Q: What does DFT (r2SCAN) give for ScCu2 (space group I4/mmm) (remark: without LO-TO splitting)?
A: The maximum zone-center phonon frequency (no LO-TO splitting) is 263 cm^-1.